Formula; Symmetry; System; Method; Extinction ratio of the wire-grid polariser at a wavelength of 365 nm [dB]; Transmission of the wire grid at 365 nm [%]
TaRuSb; F-43m; gap: HSE06, wavelength: 365, period: 100, width: 30, height: 100; Meep, on r2SCAN with the gap of HSE06; 40.1; 69
LaAg2O4; C2/c; -; Meep, on r2SCAN with the gap of HSE06; 12.1; 78
ZrCo4B4; P42/n; -; Meep, on r2SCAN; 26.8; 65
Hf7N8; P-1; -; Meep, on r2SCAN; 6.3; 76